According to r2SCAN shifted to the HSE06 gap, Ba4Ta2O9 (space group C2/c) has an absorption threshold for vertical transitions at α = 1 μm⁻¹ of 5.31 eV, a calculated absorption onset relative to the band gap of 0.34 eV, an absorption threshold for vertical transitions at α = 10 μm⁻¹ of 5.63 eV, a direct optical absorption coefficient α at λ = 589 nm of 0.00 per μm and a photovoltaic efficiency limit of a 0.5 μm film from direct optical transitions of 0.0 %.

At the r2SCAN+U level, SrV2F6 (space group P-31m) (at 300 K) shows a median mean free path of heat carriers of 17 nm, a median group velocity of heat-carrying phonons of 2.3 km s⁻¹ and a median lifetime of heat-carrying phonons of 6.1 ps.

According to BEEF-vdW, orthorhombic dinickel silicide has an elastic stiffness coefficient c33 of 318 GPa, an elastic stiffness coefficient c44 of 53.4 GPa and an elastic stiffness coefficient c66 of 68.7 GPa.

According to r2SCAN, the (100) surface plane of full-Heusler SnNi₂Lu (outermost layer a half layer of Ni, subsurface LuSn) has an electron work function of 4.08 eV.

According to r2SCAN, Pt₂Ba (space group #191) has a real part of the relative permittivity at 633 nm of 9.0 and an imaginary relative permittivity (2nk) at 633 nm of 19.

According to r2SCAN, ZnIn5Ga4 (space group C2/m) has an average Bader charge of Zn of 0.03 e, an average Bader charge of In of 0.08 e and an average Bader charge of Ga of -0.11 e.

According to r2SCAN+rVV10 with HSE06 band edges, orthorhombic BiTi₈O₇ (010) on TiSi2-type RuAl₂ (001) (remark: this method failed a lab check: a barrier's change between two metals on one substrate) has a Schottky barrier height for electrons of 0.66 eV and a Schottky barrier height for holes of -0.07 eV.

At the r2SCAN level, the (0001) surface plane of Mn₆HfGe₆ (space group #191) shows a surface energy of 1.54 J/m^2.